First-principles data

Formula  Method  Remark  Result
Al2O3 with a largely disordered AgLa overlayer, with 2 interfacial O atoms per nm²  r2SCAN with HSE06 band edges  a learned potential made the glass; doubtful  Schottky barrier Φp 5.198 eV
HfO2 with a V3Ca overlayer  r2SCAN with HSE06 band edges  a learned potential made the glass; doubtful  Schottky barrier Φp 4.60 eV
Al0.5Ba0.5O0.76N0.33/GaN insulator-semiconductor interface  r2SCAN with hybrid band edges  a learned potential made the glass  valence band discontinuity ΔEv (positive if higher in GaN) -0.79 eV